Computed values

formula  symmetry  method  result
Al3PAsSb  Imm2  r²SCAN+rVV10  unit-cell volume 286.7 Å³; number of formula units Z 2; volume per atom 23.89 Å³
Cs4I3Br  Im-3m  AM05  unit-cell volume 742.2 Å³; number of formula units Z 2